Formula, Space group, Case, Functional, Remark, Result
YGaO3, R32, -, r2SCAN+D3(BJ)-ATM, -, wavenumber of the lowest-lying optical phonon at the Brillouin zone centre (negative if imaginary) 130.6 cm^-1; average high-frequency dielectric constant 4.063; directionally averaged long-wavelength refractive index 2.016; birefringence Δn (ne − no) -0.075
BaPb2Te3, P-3m1, -, GGA-PBEsol, -, wavenumber of the lowest-lying optical phonon at the Brillouin zone centre (negative if imaginary) 42.66 cm^-1
orthorhombic Al2PSbO8, "Cmmm, #65", -, GGA-PBEsol, -, wavenumber of the lowest-lying optical phonon at the Brillouin zone centre (negative if imaginary) 166.6 cm^-1; average high-frequency dielectric constant 3.837; directionally averaged long-wavelength refractive index 1.959
orthorhombic MgCd2S3, "Immm, #71", +3% [010]/[001] shear strain, r²SCAN, -, "wavenumber of the lowest-lying optical phonon at the Brillouin zone centre (negative if imaginary) 82.39 cm^-1; lattice thermal conductivity at 300 K, averaged over x, y and z 2.698 W/m-K; κl,avg (300 K, no isotope scattering) 2.709 W/m-K"
monoclinic CaPdGe, "P2_1/c, #14", -, GGA-PBEsol, -, wavenumber of the lowest-lying optical phonon at the Brillouin zone centre (negative if imaginary) 53.93 cm^-1
ZrCoPtZn, F-43m, on the lattice of ZrCoNiZn, MACE-MPA-0 (machine-learned potential), -, wavenumber of the lowest-lying optical phonon at the Brillouin zone centre (negative if imaginary) 170.3 cm^-1
orthorhombic platinum monosilicide, -, +4.5% [010]/[100] shear strain, r²SCAN, -, wavenumber of the lowest-lying optical phonon at the Brillouin zone centre (negative if imaginary) -25.43 cm^-1
monoclinic Li2LaLuTe4, "P2/m, #10", -, GGA-PBEsol, -, wavenumber of the lowest-lying optical phonon at the Brillouin zone centre (negative if imaginary) 40.07 cm^-1
KTlPb2Cl6, R3, -, GGA-PBEsol, -, wavenumber of the lowest-lying optical phonon at the Brillouin zone centre (negative if imaginary) 38.96 cm^-1; average high-frequency dielectric constant 3.895; directionally averaged long-wavelength refractive index 1.974; birefringence Δn (ne − no) -0.024
monoclinic Zr3TiP2S4, "Pm, #6", -, rVV10, -, wavenumber of the lowest-lying optical phonon at the Brillouin zone centre (negative if imaginary) 94.28 cm^-1
cubic MoCu3, "Fm-3m, #225", -, GGA-PBEsol, -, wavenumber of the lowest-lying optical phonon at the Brillouin zone centre (negative if imaginary) 175.2 cm^-1
Ti3Pt3Pb2Si, P3m1, -, r²SCAN, -, "wavenumber of the lowest-lying optical phonon at the Brillouin zone centre (negative if imaginary) 54.14 cm^-1; lattice thermal conductivity at 300 K, averaged over x, y and z 7.772 W/m-K; lattice thermal conductivity κ⊥ (normal to c) at 300 K 8.337 W/m-K; phonon thermal conductivity along the c-axis at 300 K 6.642 W/m-K; κl,avg (300 K, no isotope scattering) 7.818 W/m-K"
hexagonal AlCu, "P6/mmm, #191", uniaxial [1-100] strain of -1.2%, HSE06, -, wavenumber of the lowest-lying optical phonon at the Brillouin zone centre (negative if imaginary) 63.21 cm^-1
hexagonal Zr2CuZn6, "P6/mmm, #191", -, GGA-PBEsol, -, "wavenumber of the lowest-lying optical phonon at the Brillouin zone centre (negative if imaginary) 57.83 cm^-1; 300 K lattice-scattering resistivity in the basal plane 50.18 μΩ cm; ρc (phonon-limited, 300 K) 17.96 μΩ cm; λep 0.578; electronic MFP λe (T = 300 K) 4.617 nm"
Mg2CdZnO4, Cm, -0.5% biaxial strain in the (001) plane, r²SCAN, -, wavenumber of the lowest-lying optical phonon at the Brillouin zone centre (negative if imaginary) 72.57 cm^-1; average high-frequency dielectric constant 3.644; directionally averaged long-wavelength refractive index 1.909
cubic boron nitride, "F-43m, #216", uniaxial [001] strain of +1.2%, non-SCC DFTB (tight binding), -, wavenumber of the lowest-lying optical phonon at the Brillouin zone centre (negative if imaginary) 840.3 cm^-1
chalcopyrite CuInSe2, I-42d, -, GGA-PBEsol, -, wavenumber of the lowest-lying optical phonon at the Brillouin zone centre (negative if imaginary) 56.34 cm^-1
tetragonal RbCaH2F, "P4/mmm, #123", -, HSE06, -, wavenumber of the lowest-lying optical phonon at the Brillouin zone centre (negative if imaginary) 66.79 cm^-1
LiMgGaO3, Imm2, -, MACE-MPA-0+D3(BJ) (machine-learned potential), -, wavenumber of the lowest-lying optical phonon at the Brillouin zone centre (negative if imaginary) 214.3 cm^-1
CsSrH2F, P4/mmm, -, HSE06, -, wavenumber of the lowest-lying optical phonon at the Brillouin zone centre (negative if imaginary) 40.73 cm^-1
FrOsF6, R-3, -, GGA-PBEsol, -, wavenumber of the lowest-lying optical phonon at the Brillouin zone centre (negative if imaginary) 37.33 cm^-1
VZrPtS6, P3m1, on the lattice of HfZrPtS6, r2SCAN+D3(BJ), doubtful: the result may have an error that comes from the set-up or the analysis, wavenumber of the lowest-lying optical phonon at the Brillouin zone centre (negative if imaginary) -203.8 cm^-1
cubic ZrMnCoGe, "F-43m, #216", (001)-plane biaxial strain: +3%, SevenNet-0 (machine-learned potential), -, wavenumber of the lowest-lying optical phonon at the Brillouin zone centre (negative if imaginary) 79.08 cm^-1
monoclinic BeCu2BrCl3, "Cm, #8", "(010) plane strained biaxially by -2.4%, remaining dimensions unchanged", GGA-PBEsol, -, wavenumber of the lowest-lying optical phonon at the Brillouin zone centre (negative if imaginary) 55.16 cm^-1
tetragonal Ir2CuZn, "P4mm, #99", uniaxial [100] strain of -1.5%, MACE-MPA-0 (machine-learned potential), -, wavenumber of the lowest-lying optical phonon at the Brillouin zone centre (negative if imaginary) 104.8 cm^-1
monoclinic Na5H3F2, "C2/m, #12", -, PET-MAD-S 1.6 (machine-learned potential), -, wavenumber of the lowest-lying optical phonon at the Brillouin zone centre (negative if imaginary) 128.3 cm^-1
Fe3Ge, Pm-3m, "-3% uniaxial strain along [111], other dimensions held", SevenNet-0 (machine-learned potential), -, wavenumber of the lowest-lying optical phonon at the Brillouin zone centre (negative if imaginary) 67.93 cm^-1
cubic Zn4OTe3, "P-43m, #215", (001)-plane biaxial strain: +1.5%, HSE06, -, wavenumber of the lowest-lying optical phonon at the Brillouin zone centre (negative if imaginary) 60.97 cm^-1
rhombohedral BeZn4S2Se3, "R3m, #160", -, r²SCAN, -, wavenumber of the lowest-lying optical phonon at the Brillouin zone centre (negative if imaginary) 42.10 cm^-1
Rb2PdF6, P-3m1, at 5 GPa, GGA-PBEsol, -, wavenumber of the lowest-lying optical phonon at the Brillouin zone centre (negative if imaginary) 96.82 cm^-1; average high-frequency dielectric constant 2.788; directionally averaged long-wavelength refractive index 1.670; birefringence Δn (ne − no) -0.048
ZnGa2STe2Se, P1, -1.6% biaxial strain in the (100) plane, GGA-PBEsol, -, wavenumber of the lowest-lying optical phonon at the Brillouin zone centre (negative if imaginary) 63.65 cm^-1
cubic Cs2PdH6, "Fm-3m, #225", -, PET-MAD-S 1.6 (machine-learned potential), -, wavenumber of the lowest-lying optical phonon at the Brillouin zone centre (negative if imaginary) 59.12 cm^-1